Calculated properties

formula	symmetry	functional	calculated band gap [eV]
Bi2Li2O2SSe	P4mm	evGW0@r2SCAN	2.39